According to r²SCAN+rVV10 with HSE06 band edges, a H vacancy defect in C₇H₆N₄Zn [#15] (site 8f at 0.01 0.24 0.88) has a no. of unpaired e⁻ (charge +1) of 0.00, a no. of unpaired e⁻ (charge 0) of 1 and a no. of unpaired e⁻ (charge -1) of 0.00.

According to r²SCAN with HSE06 band edges, a Mg vacancy defect in ordered Mg₀.₇₅Zn₀.₂₅O [#65] (site 2a at 0 0 0) has a no. of unpaired e⁻ (charge -1) of 1 and a no. of unpaired e⁻ (charge -2) of 0.00.

According to r²SCAN+rVV10 with HSE06 band edges, Cd on In's site in AgCd2InS4 [I-42m] has a no. of unpaired e⁻ (charge 0) of 1 and a no. of unpaired e⁻ (charge -1) of 0.00.

According to r²SCAN+rVV10 with HSE06 band edges, Sr on the Ag site in AgAuCl₄ [#15] (remark: further charges may be stable) has a no. of unpaired e⁻ (charge +1) of 0.00 and a no. of unpaired e⁻ (charge 0) of 1.

According to r²SCAN+rVV10 with HSE06 band edges, an O vacancy defect in α-V₂O₅ (site 4e at 0.25 0.1 0.49) (remark: further charges may be stable) has a no. of unpaired e⁻ (charge +2) of 0.00 and a no. of unpaired e⁻ (charge +1) of 1.

According to r²SCAN+rVV10 with HSE06 band edges, Hf on the Ac site in Cs₂Ac₂ZrSe₆ [#12] (remark: further charges may be stable) has a no. of unpaired e⁻ (charge +1) of 0.00 and a no. of unpaired e⁻ (charge 0) of 1.

At the r²SCAN with HSE06 band edges level, N on the S site in IrSbS [#61] shows a no. of unpaired e⁻ (charge +1) of 0.00, a no. of unpaired e⁻ (charge 0) of 1 and a no. of unpaired e⁻ (charge -1) of 0.00.

According to r²SCAN+rVV10 with HSE06 band edges, Cr on the Sn site in Ag₂BeSnSe₄ [#121] (remark: further charges may be stable) has a no. of unpaired e⁻ (charge 0) of 2 and a no. of unpaired e⁻ (charge -1) of 3.